Simulation summary

Compound & Symmetry & Theory & Remark & Result \\
\hline
Ga2AlAs3 & P3m1 & PBEsol+D3(BJ) & - & cell volume 132.7 Å³; number of atoms in the cell 6; volume per atom 22.12 Å³ \\
HgIn$_7$ & Fm$\bar{3}$m & DFT-r2SCAN & - & cell volume 830.8 Å³; number of formula units Z 4; volume per atom 25.96 Å³ \\
BaSrHfZrO$_6$ & F$\bar{4}$3m & DFT-r2SCAN & - & unit cell volume 577.1 Å³; number of formula units Z 4 \\
CuTaO$_3$ & C2/m & r²SCANh & - & volume of the conventional unit cell (40 atoms) 548.4 Å³ \\
Nb$_2$Be$_3$Al & P6$_3$/mmc & DFT-r2SCAN & - & cell volume V (12 atoms) 151.8 Å³ \\
CdBe2HgTe4 & I-4 & DFT-HSE06 & - & volume of the unit cell 447.4 Å³; number of atoms in the cell 16; volume per atom 27.96 Å³ \\
MgZnO2 & R-3m & vdW-DF2 & - & volume of the conventional unit cell (hexagonal axes, 12 atoms) 123.8 Å³ \\
La$_3$InO$_6$ & Cmc2$_1$ & DFT-r2SCAN & - & volume of the conventional unit cell 658.4 Å³; number of formula units Z 4 \\
LaGa$_2$Ge$_2$ & P$\bar{3}$m1 & DFT-HSE06 & - & cell volume V (Z = 1) 114.0 Å³ \\
InAl2As3 & C222 & MACE-MPA-0+D3(BJ) (machine-learned potential) & - & unit cell volume (24 atoms) 587.8 Å³ \\
Ir$_4$InAlB$_4$ & C2/m & PET-MAD-S 1.6 (machine-learned potential) & doubtful: it relaxed to a cell whose proportions differ from the given one's by over 8% & unit cell volume 240.8 Å³; number of formula units Z 2 \\
Hg4SnS3Te2 & R3m & rev-vdW-DF2 & - & cell volume (hexagonal axes, 30 atoms) 735.4 Å³ \\
ScYAl$_2$O$_6$ & R32 & PET-MAD-S 1.6 (machine-learned potential) & - & unit cell volume (hexagonal axes) 293.9 Å³; number of formula units Z 3 \\
Mn$_3$Pd$_7$ & I4/mmm & DFT-r2SCAN & - & unit cell volume 592.8 Å³; number of atoms in the cell 40 \\
ZrB$_6$ & Pm$\bar{3}$m & DFT-r2SCAN & - & cell volume V 67.06 Å³; number of formula units Z 1 \\
Pt$_2$Se$_3$Te & P3m1 & rev-vdW-DF2 & - & volume of the unit cell 132.3 Å³; number of formula units Z 1 \\
Cs$_3$PS$_3$ & R3m & r²SCAN+rVV10 & - & conventional cell volume (hexagonal axes) 686.3 Å³; number of atoms in the cell 21 \\
A15 V$_3$Pd & Pm$\bar{3}$n & DFT-PBEsol & - & unit-cell volume 107.1 Å³; number of formula units Z 2; volume per atom 13.39 Å³ \\
chalcopyrite ZnSiAs2 & I-42d & DFT (LDA) & - & volume of the unit cell 334.4 Å³; number of atoms in the cell 16; volume per atom 20.90 Å³ \\
PtAsTe4 & C2/m & r²SCAN+rVV10 & - & conventional cell volume (12 atoms) 313.9 Å³ \\
Nb$_3$Co$_4$Zn & R$\bar{3}$m & DFT-PBEsol & - & cell volume (hexagonal axes, 24 atoms) 320.8 Å³; volume per atom 13.37 Å³ \\
cobalt monoboride & Cmcm & DFT-r2SCAN & - & unit cell volume 60.96 Å³; number of atoms in the cell 8; volume per atom 7.620 Å³ \\
ScNi3 & Pmc21 & DFT-r2SCAN & - & unit-cell volume (Z = 6) 307.0 Å³; volume per atom 12.79 Å³ \\
Ag$_4$SeTe & Pc & DFT-PBEsol & - & volume of the unit cell 248.0 Å³; number of formula units Z 2 \\